Simulation summary

intermetallic BaCePb [P4/nmm] by r²SCAN => unit cell volume (Z = 2) 240.0 Å³
C3H8CoN2O6 [P212121] by r2SCAN+U+rVV10 => unit cell volume 792.0 Å³, number of formula units Z 4
Zr₂N₂Te [P6₃/mmc] by r²SCAN => unit cell volume (Z = 2) 167.5 Å³
LaLuO₃ (lanthanum lutetium oxide) [Imma] by GGA-PBEsol => unit cell volume (Z = 4) 290.8 Å³
Ge₅SnSiC [Cm] by GGA-PBEsol => unit cell volume (Z = 2) 328.6 Å³
Ni4GeSi3 [Pm] by MACE-MPA-0 (machine-learned potential) => unit cell volume (8 atoms) 99.76 Å³
BaSiC [P4/nmm] by r2SCAN+rVV10 => unit cell volume 160.4 Å³, number of formula units Z 2
intermetallic LaCeRu₂Sn₂ [Cm] by r²SCAN => unit cell volume (12 atoms) 283.0 Å³
Ni2ZrSn [Fm-3m] by GGA-PBE => unit cell volume 251.8 Å³, number of atoms in the cell 16, volume per atom 15.74 Å³
MoSSe [Pnnm] by rev-vdW-DF2 => unit cell volume (Z = 4) 230.3 Å³, volume per atom 19.19 Å³
olivine LiFeAsO₄ [Pnma] by PET-OMat-S (machine-learned potential) (remark: not the ground state) => unit cell volume (Z = 4) 326.4 Å³
SrFe₂O₆ (strontium iron oxide) [P3̄1m] by r²SCAN => unit cell volume (Z = 1) 111.7 Å³, volume per atom 12.42 Å³